Calculated properties

formula; symmetry; functional; remark; result
Li3C2Br; Cm; DFT (r2SCAN); -; cell volume (12 atoms) 197.8 Å³
tetradymite-type Sb2SeTe2; -; DFT (LDA); -; "cell volume (hexagonal axes, 15 atoms) 444.5 Å³; volume per atom 29.63 Å³"
NbPt2Si3; Pmc2_1; rev-vdW-DF2; -; "cell volume 185.9 Å³; number of formula units Z 2"
Sc3ZrSi8; Pmm2; DFT (r2SCAN); -; "cell volume 201.6 Å³; number of atoms in the cell 12; volume per atom 16.80 Å³"
Sn2N2Se; P6_3/mmc; DFT (LDA); -; cell volume (10 atoms) 159.4 Å³
CsRu(PO4)2; C2/m; r2SCANh; -; "cell volume 370.1 Å³; number of atoms in the cell 24; volume per atom 15.42 Å³"
KAu5; P6/mmm; DFT (r2SCAN); -; "cell volume 128.6 Å³; number of formula units Z 1"
Ba2SnTeS2; Cm; r2SCAN+rVV10; -; cell volume (Z = 2) 406.9 Å³
InGaSSe; P3m1; PBE+D3(BJ); -; "cell volume 201.1 Å³; number of formula units Z 2"
HfFeMg4; F-43m; SevenNet-l3i5 (machine-learned potential); not the ground state; cell volume (24 atoms) 485.6 Å³
Ca2WO5; C2; hybrid DFT (HSE06); -; "cell volume 241.7 Å³; number of formula units Z 2"
Ag2Cu2PCl; P4mm; DFT (LDA); -; cell volume (Z = 1) 94.54 Å³